Calculated properties

According to HSE06+BSE, monoclinic lead metaniobate (space group C2/m, monoclinic) has a ground-state direct-exciton binding energy of 0.466 eV, a lowest optically allowed excitonic transition energy of 3.533 eV and a refractive index at λ = 589 nm from the Bethe–Salpeter equation of 2.312. Measurements on PbNb2O6 (phase not stated) find a refractive index of 2.6 (at 671 nm, greatest principal value).